Simulation summary

At the r2SCAN meta-GGA level, rhombohedral SnPd$_6$Sr$_2$P (R-3m) shows a Re ε$_r$ at 633 nm wavelength of 0.46 and an imaginary part of the dielectric function at 633 nm of 18.
According to r2SCAN meta-GGA, tetragonal InCu$_2$Ca$_5$ (I4/mcm) has a Re ε$_r$ at 633 nm wavelength of -9.6 and an imaginary part of the dielectric function at 633 nm of 11.
According to r2SCAN meta-GGA, orthorhombic Sn$_4$PtPdCa$_2$ (Amm2) has a Re ε$_r$ at 633 nm wavelength of 2.1 and an imaginary part of the dielectric function at 633 nm of 18.
At the r2SCAN meta-GGA level, tetragonal Ga$_2$IrNi$_9$ (P4/mmm) shows a Re ε$_r$ at 633 nm wavelength of -13 and an imaginary part of the dielectric function at 633 nm of 26.
According to r2SCAN meta-GGA, SrNi4Si6 (I-42m) has a Re ε$_r$ at 633 nm wavelength of 13 and an imaginary part of the dielectric function at 633 nm of 16.
At the r2SCAN meta-GGA level, tetragonal Sn$_4$CuPt$_3$Ba$_2$ (P-4m2) shows a Re ε$_r$ at 633 nm wavelength of -8.7 and an imaginary part of the dielectric function at 633 nm of 17.
At the r2SCAN meta-GGA level, orthorhombic SnPdHo (Pnma) shows a Re ε$_r$ at 633 nm wavelength of 0.14 and an imaginary part of the dielectric function at 633 nm of 14.
At the r2SCAN meta-GGA level, orthorhombic Zn$_6$YSr$_5$ (Cmmm) shows a Re ε$_r$ at 633 nm wavelength of -3.3 and an imaginary part of the dielectric function at 633 nm of 12.
At the r2SCAN meta-GGA level, rhombohedral Sn$_2$Au$_4$CaBa (R-3m) shows a Re ε$_r$ at 633 nm wavelength of -13 and an imaginary part of the dielectric function at 633 nm of 15.
According to r2SCAN+rVV10, CaEu2AsBr3 (P4/mmm) has a Re ε$_r$ at 633 nm wavelength of 5.7 and an imaginary part of the dielectric function at 633 nm of 2.2.
According to r2SCAN meta-GGA, hexagonal InAu$_6$Pd (P-6m2) has a Re ε$_r$ at 633 nm wavelength of -14 and an imaginary part of the dielectric function at 633 nm of 13.
At the r2SCAN meta-GGA level, BaAuZnSn2 (I-4m2) shows a Re ε$_r$ at 633 nm wavelength of 6.8 and an imaginary part of the dielectric function at 633 nm of 21.
At the r2SCAN meta-GGA level, hexagonal Sc$_2$Se (P6$_3$/mmc) shows a Re ε$_r$ at 633 nm wavelength of 3.6 and an imaginary part of the dielectric function at 633 nm of 11.
According to r2SCAN meta-GGA, MnPd4PtAs (P4/mmm) has a Re ε$_r$ at 633 nm wavelength of -5.6 and an imaginary part of the dielectric function at 633 nm of 26.
At the r2SCAN meta-GGA level, cubic Pb$_3$Th (Pm-3m) shows a Re ε$_r$ at 633 nm wavelength of -14 and an imaginary part of the dielectric function at 633 nm of 29.
According to r2SCAN+U, orthorhombic IrCrO$_4$ (Cmmm) has a Re ε$_r$ at 633 nm wavelength of 2.7 and an imaginary part of the dielectric function at 633 nm of 5.1.
According to r2SCAN meta-GGA, CaPd2Au5 (Pbam) has a Re ε$_r$ at 633 nm wavelength of -5.7 and an imaginary part of the dielectric function at 633 nm of 16.
At the r2SCAN+rVV10 level, Co3IrSe8 (C2/m) shows a Re ε$_r$ at 633 nm wavelength of 2.7 and an imaginary part of the dielectric function at 633 nm of 16.
According to r2SCAN meta-GGA, rhombohedral GaZn$_6$CuBa$_2$ (R-3m) has a Re ε$_r$ at 633 nm wavelength of -6.6 and an imaginary part of the dielectric function at 633 nm of 20.
According to r2SCAN+rVV10, orthorhombic SnHgAg$_2$Te$_2$S$_2$ (Fmm2) has a Re ε$_r$ at 633 nm wavelength of 9.1 and an imaginary part of the dielectric function at 633 nm of 6.1.
According to r2SCAN meta-GGA, tetragonal Pt$_7$YSi$_2$ (I4/mmm) has a Re ε$_r$ at 633 nm wavelength of 2.6 and an imaginary part of the dielectric function at 633 nm of 25.
At the r2SCAN meta-GGA level, tetragonal W$_6$NbZr (P4/mmm) shows a Re ε$_r$ at 633 nm wavelength of -3.9 and an imaginary part of the dielectric function at 633 nm of 22.
According to r2SCAN meta-GGA, tetragonal Cu$_6$MgGe$_2$ (P4/mmm) has a Re ε$_r$ at 633 nm wavelength of -7.0 and an imaginary part of the dielectric function at 633 nm of 13.
At the r2SCAN meta-GGA level, orthorhombic Cu$_4$Ni$_3$Ca$_2$ (Fmmm) shows a Re ε$_r$ at 633 nm wavelength of -7.9 and an imaginary part of the dielectric function at 633 nm of 16.
According to r2SCAN meta-GGA, orthorhombic SnIn$_2$Sr$_3$ (Cmmm) has a Re ε$_r$ at 633 nm wavelength of -8.7 and an imaginary part of the dielectric function at 633 nm of 10.
According to r2SCAN meta-GGA, orthorhombic ZnCu$_4$Ir (Cmmm) has a Re ε$_r$ at 633 nm wavelength of -4.5 and an imaginary part of the dielectric function at 633 nm of 26.
According to r2SCAN meta-GGA, monoclinic Ga$_8$Rh$_2$Co (C2/m) has a Re ε$_r$ at 633 nm wavelength of 8.0 and an imaginary part of the dielectric function at 633 nm of 19.
At the r2SCAN meta-GGA level, orthorhombic Al$_2$FeY (Cmcm) shows a Re ε$_r$ at 633 nm wavelength of 0.30 and an imaginary part of the dielectric function at 633 nm of 20.
At the r2SCAN meta-GGA level, tetragonal AlIr$_4$Ca$_2$Si$_3$ (P-4m2) shows a Re ε$_r$ at 633 nm wavelength of -2.5 and an imaginary part of the dielectric function at 633 nm of 15.
At the r2SCAN meta-GGA level, Y5Au2Bi (I4/mcm) shows a Re ε$_r$ at 633 nm wavelength of -2.1 and an imaginary part of the dielectric function at 633 nm of 12.
According to r2SCAN meta-GGA, rhombohedral Al$_9$Sr$_2$Ba (R-3m) has a Re ε$_r$ at 633 nm wavelength of -11 and an imaginary part of the dielectric function at 633 nm of 26.
According to r2SCAN meta-GGA, hexagonal Cr$_2$As (P-62m) has a Re ε$_r$ at 633 nm wavelength of 7.3 and an imaginary part of the dielectric function at 633 nm of 15.